orthorhombic K2Rh3S4 (space group Fmmm) was studied in r2SCAN, where its nearest-neighbour bond length d(Rh–S) equals 2.32 angstrom and its nearest-neighbour bond length d(K–S) equals 3.45 angstrom.

Within r2SCAN, hexagonal YMgPd2As2 (space group P63/mmc) is found to have a nearest-neighbour bond length d(Pd–As) of 2.50 angstrom, a nearest-neighbour bond length d(Mg–Pd) of 2.81 angstrom and a nearest-neighbour bond length d(Y–As) of 3.01 angstrom.

SrMg5Zn2 (space group Immm) was studied in r2SCAN, where its nearest-neighbour bond length d(Mg–Zn) equals 2.76 angstrom and its nearest-neighbour bond length d(Sr–Zn) equals 3.36 angstrom.

trigonal NaPtIrO6 (space group P-31c) was studied in r2SCAN, where its nearest-neighbour bond length d(Ir–O) equals 1.92 angstrom, its nearest-neighbour bond length d(Pt–O) equals 1.97 angstrom and its nearest-neighbour bond length d(Na–O) equals 2.42 angstrom.

orthorhombic BaZnZr2N4 (space group Cmcm) was studied in r2SCAN, where its nearest-neighbour bond length d(Zn–N) equals 1.97 angstrom, its nearest-neighbour bond length d(Zr–N) equals 2.12 angstrom and its nearest-neighbour bond length d(Ba–N) equals 2.66 angstrom.

trigonal Sr2Ni3 (space group P-3m1) was studied in r²SCAN+rVV10, where its shortest Ni–Ni distance equals 2.37 angstrom and its nearest-neighbour bond length d(Sr–Ni) equals 2.74 angstrom.

Cs3KPb2F9 (space group P-3m1) was studied in r2SCAN, where its nearest-neighbour bond length d(Pb–F) equals 2.25 angstrom, its nearest-neighbour bond length d(K–F) equals 2.55 angstrom and its nearest-neighbour bond length d(Cs–F) equals 3.24 angstrom.

Within r2SCAN, orthorhombic Sc12FeIn3 (space group Cmmm) is found to have a nearest-neighbour bond length d(Sc–Fe) of 2.97 angstrom, a shortest Sc–Sc distance of 2.98 angstrom and a nearest-neighbour bond length d(Sc–In) of 3.16 angstrom.

Hf2Fe (space group Fd-3m) was studied in r2SCAN, where its nearest-neighbour bond length d(Hf–Fe) equals 2.65 angstrom.

Within r²SCAN+rVV10, orthorhombic K2SnHCl5 (space group Cmc21) is found to have a nearest-neighbour bond length d(H–Cl) of 1.30 angstrom, a nearest-neighbour bond length d(Sn–Cl) of 2.76 angstrom and a nearest-neighbour bond length d(K–Cl) of 3.04 angstrom.

La2Ag7Al3 (space group P2/m) was studied in r2SCAN, where its nearest-neighbour bond length d(Ag–Al) equals 2.71 angstrom and its nearest-neighbour bond length d(La–Ag) equals 3.17 angstrom.

orthorhombic LaAcMgO4 (space group Cmcm) was studied in r2SCAN, where its nearest-neighbour bond length d(Mg–O) equals 1.96 angstrom, its nearest-neighbour bond length d(La–O) equals 2.37 angstrom and its nearest-neighbour bond length d(Ac–O) equals 2.45 angstrom.

tetragonal Rh5Cu2SiB2 (space group P4/mbm) was studied in r2SCAN, where its nearest-neighbour bond length d(Rh–B) equals 2.13 angstrom, its nearest-neighbour bond length d(Rh–Si) equals 2.46 angstrom and its nearest-neighbour bond length d(Cu–B) equals 2.54 angstrom.

trigonal Pd7Pt4Cu (space group P-3m1) was studied in r2SCAN, where its nearest-neighbour bond length d(Pd–Cu) equals 2.60 angstrom, its shortest Pd–Pd distance equals 2.75 angstrom and its shortest Pt–Pt distance equals 2.75 angstrom.

trigonal CsK3Zn2H8 (space group P-3m1) was studied in r2SCAN, where its nearest-neighbour bond length d(Zn–H) equals 1.62 angstrom, its nearest-neighbour bond length d(K–H) equals 2.49 angstrom and its nearest-neighbour bond length d(Cs–H) equals 2.96 angstrom.

Within r2SCAN, cubic TiRuRhZn (space group F-43m) is found to have a nearest-neighbour bond length d(Rh–Zn) of 2.62 angstrom, a nearest-neighbour bond length d(Ru–Zn) of 2.62 angstrom and a nearest-neighbour bond length d(Ti–Ru) of 2.62 angstrom.

orthorhombic Mg5In6Bi (space group Immm) was studied in r2SCAN, where its nearest-neighbour bond length d(Mg–In) equals 3.09 angstrom and its nearest-neighbour bond length d(Mg–Bi) equals 3.17 angstrom.

Within r²SCAN+rVV10, LaAgBi2 (space group P4/nmm) is found to have a nearest-neighbour bond length d(Ag–Bi) of 2.95 angstrom, a shortest Bi–Bi distance of 3.21 angstrom and a nearest-neighbour bond length d(La–Bi) of 3.33 angstrom.

Within r2SCAN, sulvanite-type Cu3TaS4 (space group P-43m) is found to have a nearest-neighbour bond length d(Ta–S) of 2.31 angstrom and a nearest-neighbour bond length d(Cu–S) of 2.36 angstrom.

Within r2SCAN, trigonal LaCu3Se3 (space group P-31m) is found to have a nearest-neighbour bond length d(Cu–Se) of 2.43 angstrom and a nearest-neighbour bond length d(La–Se) of 3.00 angstrom.

Within r2SCAN, PdCrIrO6 (space group P-31c) is found to have a nearest-neighbour bond length d(Cr–O) of 1.91 angstrom, a nearest-neighbour bond length d(Ir–O) of 1.95 angstrom and a nearest-neighbour bond length d(Pd–O) of 2.06 angstrom.

monoclinic Li3RhPa2Se6 (space group C2/m) was studied in r2SCAN, where its nearest-neighbour bond length d(Rh–Se) equals 2.55 angstrom, its nearest-neighbour bond length d(Li–Se) equals 2.66 angstrom and its nearest-neighbour bond length d(Pa–Se) equals 2.88 angstrom.

monoclinic SrV7O12 (space group C2/m) was studied in r²SCAN+U, where its nearest-neighbour bond length d(V–O) equals 1.94 angstrom and its nearest-neighbour bond length d(Sr–O) equals 2.67 angstrom.

Within r2SCAN, tetragonal MgMoRh2 (space group P4/mmm) is found to have a nearest-neighbour bond length d(Mo–Rh) of 2.68 angstrom and a nearest-neighbour bond length d(Mg–Rh) of 2.72 angstrom.